Calculated properties

Task: estimate the HSE06 with spin-orbit coupling result for K4Sr3Bi(CO3)4SeF3 in Pmm2.
Answer: CB-edge spin splitting Δ$_{c}$ from HSE06 2078 meV, coefficient of the k-linear term in the conduction-band-edge spin splitting calculated with HSE06 6.79 eV Å, Rashba-like share of the spin pattern at the bottom of the conduction band (HSE06 hybrid functional) 0.00 %, valley splitting at the valence band maximum (HSE06) 0.000 meV and difference between the minimum direct gap and the fundamental gap (HSE06+SOC) 0.11 eV

Task: estimate the HSE06 with spin-orbit coupling result for Al$_{9}$P$_{9}$PbS$_{36}$Te$_{2}$ in P1, no. 1.
Answer: CB-edge spin splitting Δ$_{c}$ from HSE06 290 meV, coefficient of the k-linear term in the conduction-band-edge spin splitting calculated with HSE06 1.39 eV Å, Rashba-like share of the spin pattern at the bottom of the conduction band (HSE06 hybrid functional) 1 %, single-axis share of the spin texture at the conduction band minimum in HSE06 69 %, HSE06-calculated overall uniaxial share of spin polarisation at the conduction band edge 69 % and valley splitting at the valence band maximum (HSE06) 0.000 meV